First-principles data

CsMnGaF$_{7}$ in C2 by r²SCANh -> unit cell volume 1185 Å³, number of formula units Z 8
TiMo in Pmm2 by PBE -> unit cell volume 128.8 Å³, number of formula units Z 4
TaPt$_{2}$ in Cmcm by r²SCAN+SOC -> unit cell volume (Z = 4) 192.9 Å³
BaSrHf3S8 in Cm by PBEsol -> unit cell volume 664.9 Å³, number of formula units Z 2
orthorhombic Sr$_{2}$ScGaO$_{5}$ by HSE06 -> unit cell volume 509.4 Å³, number of atoms in the cell 36
Lu$_{3}$YO$_{6}$ in P2$_{1}$/m by r²SCAN+rVV10 -> unit cell volume 240.2 Å³, number of formula units Z 2, volume per atom 12.01 Å³
Cs$_{2}$AgGaCl$_{6}$ in Fm$\bar{3}$m by SevenNet-0 (machine-learned potential) -> unit cell volume (Z = 4) 1137 Å³
delafossite copper(I) ferrite in R$\bar{3}$m by r²SCAN+U+rVV10 -> unit cell volume (hexagonal axes) 136.2 Å³, number of atoms in the cell 12, volume per atom 11.35 Å³